{"formula": "BiNiTe", "sg": "P2₁3, no. 198", "xc": "r2SCAN meta-GGA", "shear modulus [GPa]": 43.8, "Young modulus [GPa]": 111, "Poisson's ratio σ": 0.27, "ρ [g/cm^3]": 9.70, "K [GPa]": 80.9, "AU": 0.08}
{"formula": "Cu₃MnSe₂S₂", "sg": "Cmm2, no. 35", "xc": "r2SCAN meta-GGA", "shear modulus [GPa]": 21.6, "Young modulus [GPa]": 54.9, "Poisson's ratio σ": 0.27, "ρ [g/cm^3]": 4.66, "K [GPa]": 40.3, "AU": 0.20}
{"formula": "Ti₂ZnN", "sg": "Cmcm, no. 63", "xc": "r²SCAN+rVV10", "shear modulus [GPa]": 114, "Young modulus [GPa]": 280}
{"formula": "Rb₂Ge₄O₇", "sg": "P3̄m1, no. 164", "xc": "r2SCAN meta-GGA", "shear modulus [GPa]": 30.5, "Young modulus [GPa]": 77.3, "Poisson's ratio σ": 0.27, "ρ [g/cm^3]": 4.26, "K [GPa]": 48.4, "AU": 1.7}
{"formula": "MoGe2", "sg": "P6222", "xc": "r2SCAN meta-GGA", "shear modulus [GPa]": 117, "Young modulus [GPa]": 288, "Poisson's ratio σ": 0.23, "ρ [g/cm^3]": 8.88, "K [GPa]": 176, "AU": 0.05, "expt.": "MoGe2 (β, MoSi2 type, I4/mmm): density 8.91 g/cm³ (calculated from X-ray cell)"}
{"formula": "CaY4Al5", "sg": "P4/mmm", "xc": "r2SCAN meta-GGA", "shear modulus [GPa]": 36.4, "Young modulus [GPa]": 90.4, "Poisson's ratio σ": 0.24, "ρ [g/cm^3]": 3.71, "K [GPa]": 58.7, "AU": 3.8}
{"formula": "RbK₂TcO₄", "sg": "I4̄2m, no. 121", "xc": "r2SCAN meta-GGA", "shear modulus [GPa]": 11.9, "Young modulus [GPa]": 31.9, "Poisson's ratio σ": 0.35, "ρ [g/cm^3]": 3.52, "K [GPa]": 30.4, "AU": 1.7}
{"formula": "Na2SeO4", "sg": "Fddd", "xc": "r2SCAN meta-GGA", "shear modulus [GPa]": 22.7, "Young modulus [GPa]": 58.1, "Poisson's ratio σ": 0.28, "ρ [g/cm^3]": 3.25, "K [GPa]": 42.5, "AU": 0.82, "expt.": "density 3.213 g/cm³ (orthorhombic, 290.55 K)"}
{"formula": "Pb4SnTe5", "sg": "R-3m", "xc": "r²SCAN+rVV10", "shear modulus [GPa]": 28, "Young modulus [GPa]": 70}
{"formula": "Rh₂PdSn₄", "sg": "C2/m, no. 12", "xc": "r2SCAN meta-GGA", "shear modulus [GPa]": 42.1, "Young modulus [GPa]": 111, "Poisson's ratio σ": 0.32, "ρ [g/cm^3]": 9.17, "K [GPa]": 97.4, "AU": 1.1}
{"formula": "O'3-NaNiO₂", "sg": "C2/m, no. 12", "xc": "r²SCAN+U", "shear modulus [GPa]": 81, "Young modulus [GPa]": 199}
{"formula": "Ba₇H₁₂Br₂", "sg": "P6̄, no. 174", "xc": "r2SCAN meta-GGA", "shear modulus [GPa]": 20.1, "Young modulus [GPa]": 49.7, "Poisson's ratio σ": 0.24, "ρ [g/cm^3]": 4.40, "K [GPa]": 31.5, "AU": 0.09}
{"formula": "CdTe2", "sg": "Pnnm", "xc": "r2SCAN meta-GGA", "shear modulus [GPa]": 11, "Young modulus [GPa]": 32}
{"formula": "ZrVO₄F", "sg": "C2/m, no. 12", "xc": "r2SCAN meta-GGA", "shear modulus [GPa]": 43.9, "Young modulus [GPa]": 118, "Poisson's ratio σ": 0.35, "ρ [g/cm^3]": 3.97, "K [GPa]": 128, "AU": 2.1}
{"formula": "AlV₃O₆F₂", "sg": "Pmma, no. 51", "xc": "r²SCAN+U", "shear modulus [GPa]": 92, "Young modulus [GPa]": 231}
{"formula": "Mo₂SbO₆", "sg": "P4₂/mnm, no. 136", "xc": "r²SCAN+U", "shear modulus [GPa]": 86, "Young modulus [GPa]": 228}